First-principles data

When PtAu in P-6m2, hexagonal is calculated with EAM (force field), the volume of the conventional unit cell (2 atoms) is 32.18 Å³. We ran DFT-r2SCAN on Zn<sub>2</sub>PN<sub>3</sub> in Cmc2<sub>1</sub>, orthorhombic and found that its volume of the conventional unit cell (24 atoms) is 251.3 Å³. When Na3OCl in Pm-3m is calculated with HSE06+D3, the volume of the conventional unit cell (Z = 1) is 84.00 Å³. We ran DFT-PBEsol on Zr4SiC2 in Cmcm and found that its volume of the conventional unit cell (28 atoms) is 440.8 Å³. When La<sub>6</sub>CuAuAl<sub>6</sub>Si<sub>4</sub> in P-62m, hexagonal is calculated with DFT-r2SCAN, the volume of the conventional unit cell is 403.1 Å³ and the number of atoms in the cell is 18. We ran DFT-r2SCAN on Er<sub>4</sub>Sc<sub>2</sub>O<sub>9</sub> in C2/m, monoclinic and found that its volume of the conventional unit cell is 375.0 Å³, its number of atoms in the cell is 30 and its volume per atom is 12.50 Å³. We ran PET-OMat-S (machine-learned potential) on Hf3SnO8 in I-42m and found that its volume of the conventional unit cell (Z = 2) is 274.2 Å³. When TiVAs in P4/nmm is calculated with DFT-r2SCAN, the volume of the conventional unit cell (6 atoms) is 88.56 Å³ and the volume per atom is 14.76 Å³. We ran DFT-r2SCAN on AlCoF6 in R-3 and found that its volume of the conventional unit cell (hexagonal axes) is 267.4 Å³ and its number of formula units Z is 3. We ran HISS on PbSiCSn in P3m1, trigonal and found that its volume of the conventional unit cell is 89.08 Å³, its number of atoms in the cell is 4 and its volume per atom is 22.27 Å³. When RbCaH<sub>2</sub>F in P4/mmm, tetragonal is calculated with DFT-PBEsol, the volume of the conventional unit cell (5 atoms) is 88.37 Å³ and the volume per atom is 17.67 Å³. We ran r²SCAN+U+rVV10 on MnReI<sub>6</sub> in P-31m, trigonal and found that its volume of the conventional unit cell is 291.9 Å³ and its number of formula units Z is 1. We ran MACE-MPA-0+D3(BJ) (machine-learned potential) on monoclinic KH<sub>2</sub>N and found that its volume of the conventional unit cell (Z = 2) is 104.9 Å³. When defect chalcopyrite HgGa2Se4 in I-4 is calculated with PET-OMAD-S (machine-learned potential), the volume of the conventional unit cell is 354.3 Å³ and the number of atoms in the cell is 14. We ran HSE06+D3(BJ) on 1T-PdSe2 in P-3m1 and found that its volume of the conventional unit cell (3 atoms) is 55.73 Å³. We ran DFT-r2SCAN on AlTi<sub>4</sub>N<sub>2</sub>S in P-6m2, hexagonal and found that its volume of the conventional unit cell is 101.0 Å³ and its number of formula units Z is 1.